compound, symmetry, theory, result
Fe19Si12O48, P-1, r2SCAN meta-GGA, magnetic moment 0.05 μB/atom
Ba3Ga2O6, I4/mmm, r2SCAN meta-GGA, electronic permittivity 4.22; ionic permittivity 14.1; refractive index 2.05; birefringence 0.110; reflectance below the gap 0.119; electronic polarisability 21.0 Å³ per formula unit
VCo7, P-6m2, r2SCAN meta-GGA, formation energy 0.03 eV/atom
ordered HfTe1.5S0.5, C2/m, r2SCAN+rVV10, bulk over shear modulus 1.64; longitudinal sound speed 2.44 km/s; transverse sound speed 1.42 km/s; mean sound speed 1.57 km/s; Debye temperature 150 K; minimum lattice thermal conductivity 0.30 W/(m K)